DFT results

In$_{3}$Pt$_{2}$Ti$_{2}$Y (Amm2); DFT (r2SCAN); reflectance at a wavelength of 450 nm 53 %; reflectance at a wavelength of 550 nm 58 %; reflectance at a wavelength of 633 nm 57 %; reflectance at a wavelength of 650 nm 57 %
CaTiIr2Si (I-4m2); DFT (r2SCAN); reflectance at a wavelength of 450 nm 49 %; reflectance at a wavelength of 550 nm 44 %; reflectance at a wavelength of 633 nm 37 %; reflectance at a wavelength of 650 nm 37 %
Ru$_{4}$Sc$_{5}$Ge (P4/mmm); DFT (r2SCAN); reflectance at a wavelength of 450 nm 42 %; reflectance at a wavelength of 550 nm 47 %; reflectance at a wavelength of 633 nm 45 %; reflectance at a wavelength of 650 nm 46 %
Zn$_{10}$MgLa (Pmmm); DFT (r2SCAN); reflectance at a wavelength of 450 nm 67 %; reflectance at a wavelength of 550 nm 69 %; reflectance at a wavelength of 633 nm 67 %; reflectance at a wavelength of 650 nm 67 %